crystal  space group  method  structural energy difference relative to the Pm-3m form [meV atom⁻¹]
tetragonal SrHfO3 (strontium hafnium oxide)  P4mm, tetragonal  SevenNet-0 (machine-learned potential)  0.00